At the LAK level, Co3Ir3CrV in P-6m2 (remark: doubtful: the cells may be in different spin or electronic states, so their differences needn't come from the stated change; another spin order may be lower) shows a magnetic moment of 7.53 μB/formula unit.